Simulation summary

Task: estimate the r2SCANh result for Mg2PN3 (Cmc2_1).
Answer: total spin moment 0.00 μB/formula unit

Task: estimate the r2SCAN+D4 result for Bi3Se4 (R-3m).
Answer: net magnetic moment 0.00 μB/formula unit

Q: What does HSE06+D3 give for C20H2O10N20Se18 (P-1)?
A: The total magnetization is 0.00 μB per formula unit.

Q: What does r2SCAN give for AlLiNaCsO3 (Ama2)?
A: The net moment per formula unit is 0.00 μB.